SCAN predicts that MgSnS2 (I-42d) has an orientationally averaged effective hole mass (harmonic average) of 0.734 m₀. vdW-DF-cx predicts that Ca4ZnTe5 (R-3m) has an orientationally averaged effective hole mass (harmonic average) of 0.329 m₀. r²SCAN+D3(BJ)-ATM gives ZrHfNaN3 (C2/m) (remark: doubtful) an orientationally averaged effective hole mass (harmonic average) of 0.492 m₀. mBEEF predicts that Cd2Rb2OSe2 (C2/m) has an orientationally averaged effective hole mass (harmonic average) of 0.796 m₀. r²SCAN+D3(BJ) gives Sr2BaO3 (P-3m1) (remark: doubtful) an orientationally averaged effective hole mass (harmonic average) of 1.151 m₀. GGA-PBEsol predicts that CdBeGeO4 (I-4) has an orientationally averaged effective hole mass (harmonic average) of 2.132 m₀, a G_Hill of 45.63 GPa, a polycrystalline Young's modulus (Hill) of 119.2 GPa, a c11 of 185.7 GPa, a c12 of 94.99 GPa and a c13 of 79.36 GPa. LDA gives Al4Ga3P6As (R3m) an orientationally averaged effective hole mass (harmonic average) of 0.261 m₀. r²SCAN predicts that InScO3 (Pmn2_1) (remark: doubtful) has an orientationally averaged effective hole mass (harmonic average) of 2.666 m₀.